DFT results

KBiCuCl6 in C2 by r²SCAN+U+rVV10 => energy above the hull (EAH) 49 meV/atom, crystal density 3.37 g/cc, ΔH$_{f}$ (incl. SOC) -1.193 eV atom⁻¹
CaSiCl in R-3m by r²SCAN + SOC => energy separation of the spin-split valence bands 0.00 meV, valence-band spin-splitting coefficient α 0.00 eV Å, conduction-band spin splitting 0.00 meV, spin-splitting coefficient α$_{CB}$ 0.00 eV Å